Calculated properties

trigonal sodium titanium niobium oxide (Na5TiNb3O12) [P3] / GGA-PBEsol / total spin moment 0.00 μB/formula unit
orthorhombic yttrium phosphide (Y3P) [Pnma] / r²SCAN / total spin moment 0.00 μB/formula unit
orthorhombic Ge1 Pt1 S1 [Pca2_1] / r²SCAN+rVV10 / total spin moment 0.00 μB/formula unit
cubic Rh-Co compound Rh3Co [Pm-3m] / r²SCAN / total spin moment 4.02 μB/formula unit
monoclinic radium zirconium oxide (Ra2ZrO4) [P2_1/c] / HSE06 / total spin moment 0.00 μB/formula unit
tetragonal NbRu / r²SCAN / total spin moment 0.00 μB/formula unit
orthorhombic Cl1 F1 Sn1 [Pnma] / HSE06+D3 / total spin moment 0.00 μB/formula unit
K2CaNiF6 [Fm-3m] / r²SCAN+U / total spin moment 0.00 μB/formula unit
tetragonal yttrium silver selenide (YAgSe2) [I4_1/amd] / HSE06 / total spin moment 0.00 μB/formula unit
RbMnZrF6 [F-43m] / r²SCAN+U / total spin moment 0.00 μB/formula unit
trigonal Se3 Te1 V1 W1 [P3m1] / rVV10 (remark: another spin order may be lower) / total spin moment 0.96 μB/formula unit
tetragonal H1 Hf1 O1 [P-4m2] / r²SCAN / total spin moment 0.00 μB/formula unit